Q: What does r2SCAN meta-GGA give for Al7Pd2Y3 (space group R-3m)?
A: The DOS at EF is 0.44 per eV per atom.

Task: estimate the r2SCAN meta-GGA result for In3PtNb12 (space group Pmmm).
Answer: DOS at EF 1.14 per eV per atom

Task: estimate the r2SCAN meta-GGA result for Rh2Co (space group P4/nmm).
Answer: DOS at EF 1.12 per eV per atom

Q: What does r2SCAN+rVV10 give for AgGaTe2 (space group R3m)?
A: The DOS at EF is 0.18 per eV per atom.

Task: estimate the r2SCAN meta-GGA result for Au4MgY5 (space group P4/mmm).
Answer: DOS at EF 0.62 per eV per atom

Q: What does r2SCAN meta-GGA give for Ir2RhCoLa6 (space group R3)?
A: The DOS at EF is 0.48 per eV per atom.

Task: estimate the r2SCAN meta-GGA result for Zn2Rh4FeMg (space group P4/mmm).
Answer: DOS at EF 0.42 per eV per atom

Q: What does r2SCAN meta-GGA give for Ir3MnLa2Sb4 (space group P-4m2)?
A: The DOS at EF is 0.42 per eV per atom.

Q: What does r2SCAN meta-GGA give for Ba2AuZn4Al3 (space group P-4m2)?
A: The DOS at EF is 0.42 per eV per atom.

Q: What does r2SCAN meta-GGA give for BaHgIn3 (space group I4mm)?
A: The DOS at EF is 0.38 per eV per atom.

Task: estimate the r2SCAN meta-GGA result for In2TaTi3 (space group P4/mmm).
Answer: DOS at EF 0.41 per eV per atom

Q: What does r2SCAN meta-GGA give for Ag7Sr3Ge4 (space group C2/m)?
A: The DOS at EF is 0.35 per eV per atom.